| Crystal | Space group | Case | Method | Remark | Result |
|---|---|---|---|---|---|
| GaRuFeTa | F4̄3m | - | hybrid DFT (HSE06) | - | computed lowest direct bandgap 1.45 eV; computed energy gap including spin-orbit interaction 1.03 eV; computed SOC-corrected minimum direct gap 1.37 eV |
| As₂Te₂S | P1̄ | - | r2SCAN and r2SCAN+rVV10 | - | static εr 13.7 |
| Cu₂SrGeSi | I4mm | - | DFT (r2SCAN) | - | shear modulus G 55.7 GPa; Young modulus 138 GPa; ν 0.23; density ρ 5.88 g cm⁻³; bulk modulus of elasticity 86.2 GPa; universal anisotropy index A^U 0.17 |
| Cs₂CoF₆ (cesium hexafluorocobaltate(IV)) | Fm3̄m | - | r2SCAN+U | - | average Bader charge of Cs 0.94 e; average Bader charge of Co 1.99 e; average Bader charge of F -0.65 e |
| HfNbAg | P4/nmm | - | DFT (r2SCAN) | - | zz component of the Hf electric-field-gradient tensor in its principal axis system 7.04 ×10²¹ V/m²; ηQ(Hf) 0.00; Hf NQCC (absolute value) 573 MHz; Hf NQR frequency ν_NQR (highest line) 123 MHz; zz component of the Nb electric-field-gradient tensor in its principal axis system 5.28 ×10²¹ V/m²; ηQ(Nb) 0.00 |
| amorphous Ni60Nb40 | - | - | DFT (r2SCAN) | a learned potential made the glass | density ρ 8.89 g cm⁻³ |
| GeSi₁₁ | Pmm2 | - | DFT (PBEsol) | - | hole effective mass (harmonic mean over directions) 0.210 m₀; isotropic shear modulus μ (Hill approximation) 61.00 GPa; isotropic Young's modulus in the Voigt–Reuss–Hill (VRH) scheme 149.8 GPa; Poisson's ratio (Hill) 0.228; empirical Vickers hardness estimate 9.211 GPa |
| HfSnSSe3 | Pm | sheet, 2 layers | r2SCAN+rVV10 | - | surface EA 6.20 eV |
| AlMoNbTi | F4̄3m | - | DFT (r2SCAN) | - | Al 3p electron count per atom (filled states) 2.4; EF-referenced center of mass of the occupied Al 3p partial DOS -2.68 eV |
| Pt(110)/FeCo(110) stack | - | - | r2SCAN+rVV10 | - | work of separation 4.94 J m⁻²; shortest interatomic distance across the interface 2.48 angstrom; contact potential across the interface 0.404 eV |
| Cs2LiAuF6 | I4/mmm | +2.25% shear strain between [110] and [001] | hybrid DFT (HSE06) | - | computed bandgap 3.73 eV |
| Rb4PuO5 | I4/m | - | DFT (r2SCAN) | - | mean atomic volume 23.3 Å³/atom |
| Sn₃CuPt₄La₂ | P4̄m2 | - | DFT (r2SCAN) | - | PDOS(EF) of lanthanum 5d orbitals per eV per atom of La 0.66; PDOS(EF) of lanthanum 4f orbitals per eV per atom of La 0.078; PDOS(EF) of platinum 5d orbitals per eV per atom of Pt 0.29; PDOS(EF) of copper 3d orbitals per eV per atom of Cu 0.13; PDOS(EF) of tin 5s orbitals per eV per atom of Sn 0.034; PDOS(EF) of tin 5p orbitals per eV per atom of Sn 0.44 |
| Fe₇CoCa₃Sr₅O₂₄ | Cm | - | hybrid DFT (HSE06) | - | computed spin-resolved band gap (one channel) 1.60 eV |
| RuAsP | Pmn21 | electrons | r2SCAN+SOC | The undoped crystal's own electrons and holes change the coefficient by 10 μV/K or more up to 10¹⁸ per cm³ at 600 K and up to 10¹⁹ at 900 K, and the second set's often at heavier doping and lower temperature too. Those values, of which some even have their sign reversed, hang on the gap, and on giving electrons and holes the same relaxation time. r2SCAN usually makes a gap too narrow. HSE06 gives these bands a gap of 0.98 eV | Seebeck coefficient (1e+18 cm⁻³ doping, 300 K) -531 μV/K; Seebeck coefficient (1e+19 cm⁻³ doping, 300 K) -335 μV/K; Seebeck coefficient (1e+20 cm⁻³ doping, 300 K) -156 μV/K; Seebeck coefficient (1e+21 cm⁻³ doping, 300 K) -43 μV/K |
| GaScO₃ | C2/m | temperature: 300 | Boltzmann equation in PET-MAD, on a structure that the potential relaxed and DFT didn't | - | coherence fraction κC/κL at room temperature (MLIP, BTE) 1.59 %; fraction of the scattering of heat-carrying phonons arising from four-phonon (4ph) processes at room temperature in a Boltzmann transport calculation with a machine learning interatomic potential (MLIP) 4.3 %; MFP below which phonons contribute 50% of κ_lat at room temperature (ML potential, BTE) 51.3 nm; 300 K lattice thermal conductivity (LTC) along a from the Peierls–Boltzmann equation using a machine-learned potential 13.36 W/(m·K); κph,b (300 K, MLIP + BTE) 28.75 W/(m·K); κL along c at room temperature (MLIP-BTE) 16.33 W/(m·K) |